- Ag2PtZrO5 (Pnma): PET-MAD, harmonic, on a structure that the potential relaxed and DFT didn't ω_upper/ω_lower of the lowest phonon gap (MLIP, 1 if none) 1.07, MLIP zero-point energy E_ZPE 57.9 meV atom⁻¹, harmonic lattice entropy at 298 K from ML force field phonons 218.7 J/(mol K)
- Mo5O12 (Pbcn): a learned potential, harmonic, on a structure that the potential relaxed and DFT didn't ω_upper/ω_lower of the lowest phonon gap (MLIP, 1 if none) 1.04, MLIP zero-point energy E_ZPE 71.2 meV atom⁻¹, harmonic lattice entropy at 298 K from ML force field phonons 362 J/(mol K)
- WIn2N4 (Imma): PET-MAD, harmonic, on a structure that the potential relaxed and DFT didn't ω_upper/ω_lower of the lowest phonon gap (MLIP, 1 if none) 1.05, MLIP zero-point energy E_ZPE 65.5 meV atom⁻¹, harmonic lattice entropy at 298 K from ML force field phonons 146.3 J/(mol K)
- Al7Zr11 (P-31m): a learned potential, harmonic, on a structure that the potential relaxed and DFT didn't ω_upper/ω_lower of the lowest phonon gap (MLIP, 1 if none) 1.09, MLIP zero-point energy E_ZPE 35.5 meV atom⁻¹, harmonic lattice entropy at 298 K from ML force field phonons 547 J/(mol K)
- Pt3Y2Si (Pc): PET-MAD, harmonic, on a structure that the potential relaxed and DFT didn't ω_upper/ω_lower of the lowest phonon gap (MLIP, 1 if none) 1.62, MLIP zero-point energy E_ZPE 27.6 meV atom⁻¹, harmonic lattice entropy at 298 K from ML force field phonons 231.0 J/(mol K)
- Al2PdBaO5 (Cmcm): PET-MAD, harmonic, on a structure that the potential relaxed and DFT didn't ω_upper/ω_lower of the lowest phonon gap (MLIP, 1 if none) 1.15, MLIP zero-point energy E_ZPE 73.2 meV atom⁻¹, harmonic lattice entropy at 298 K from ML force field phonons 171.9 J/(mol K)
- ZrCuO3 (P-1): PET-OMat, harmonic, on a structure that the potential relaxed and DFT didn't ω_upper/ω_lower of the lowest phonon gap (MLIP, 1 if none) 1, MLIP zero-point energy E_ZPE 62.1 meV atom⁻¹, harmonic lattice entropy at 298 K from ML force field phonons 99.5 J/(mol K)
- Hf3AlN5 (C2/m): PET-MAD, harmonic, on a structure that the potential relaxed and DFT didn't ω_upper/ω_lower of the lowest phonon gap (MLIP, 1 if none) 1, MLIP zero-point energy E_ZPE 73.4 meV atom⁻¹, harmonic lattice entropy at 298 K from ML force field phonons 163.8 J/(mol K)
- Si2CN4 (Cc): a learned potential, harmonic, on a structure that the potential relaxed and DFT didn't ω_upper/ω_lower of the lowest phonon gap (MLIP, 1 if none) 1.05, MLIP zero-point energy E_ZPE 123.3 meV atom⁻¹, harmonic lattice entropy at 298 K from ML force field phonons 83.3 J/(mol K)
- Co5Ti3 (Im-3m): a learned potential, harmonic, on a structure that the potential relaxed and DFT didn't ω_upper/ω_lower of the lowest phonon gap (MLIP, 1 if none) 1, MLIP zero-point energy E_ZPE 34.8 meV atom⁻¹, harmonic lattice entropy at 298 K from ML force field phonons 244.0 J/(mol K)
- LaLu2N3 (R-3m): PET-MAD, harmonic, on a structure that the potential relaxed and DFT didn't ω_upper/ω_lower of the lowest phonon gap (MLIP, 1 if none) 1.21, MLIP zero-point energy E_ZPE 50.9 meV atom⁻¹, harmonic lattice entropy at 298 K from ML force field phonons 148.2 J/(mol K)
- ZnCa2As2 (Cmc21), element: Zn: a learned potential, harmonic, on a structure that the potential relaxed and DFT didn't ω_upper/ω_lower of the lowest phonon gap (MLIP, 1 if none) 1, MLIP zero-point energy E_ZPE 29.4 meV atom⁻¹, harmonic lattice entropy at 298 K from ML force field phonons 172.0 J/(mol K), zinc phonon band centre from a machine-learned interatomic potential 137 cm-1, single-axis rms vibrational amplitude of zinc at 298 K with a machine learning interatomic potential 0.104 angstrom
- Rh4Ge3As (Pm): a learned potential, harmonic, on a structure that the potential relaxed and DFT didn't ω_upper/ω_lower of the lowest phonon gap (MLIP, 1 if none) 1, MLIP zero-point energy E_ZPE 33.5 meV atom⁻¹, harmonic lattice entropy at 298 K from ML force field phonons 250.4 J/(mol K)
- Al8Bi3La5O24 (R3): a learned potential, harmonic, on a structure that the potential relaxed and DFT didn't ω_upper/ω_lower of the lowest phonon gap (MLIP, 1 if none) 1.02, MLIP zero-point energy E_ZPE 70.1 meV atom⁻¹, harmonic lattice entropy at 298 K from ML force field phonons 740 J/(mol K)
- AuZrMg2 (P3): PET-OMat, harmonic, on a structure that the potential relaxed and DFT didn't ω_upper/ω_lower of the lowest phonon gap (MLIP, 1 if none) 1, MLIP zero-point energy E_ZPE 27.9 meV atom⁻¹, harmonic lattice entropy at 298 K from ML force field phonons 150.0 J/(mol K)
- Al2GaCo (Cm): PET-MAD, harmonic, on a structure that the potential relaxed and DFT didn't ω_upper/ω_lower of the lowest phonon gap (MLIP, 1 if none) 1, MLIP zero-point energy E_ZPE 42.9 meV atom⁻¹, harmonic lattice entropy at 298 K from ML force field phonons 105.6 J/(mol K)